First-principles data

| compound | symmetry | theory | volume of the unit cell (20 atoms) [Å³] |
|---|---|---|---|
| KNaNb$_{2}$O$_{6}$ | Cm | GGA-PBEsol | 251.6 |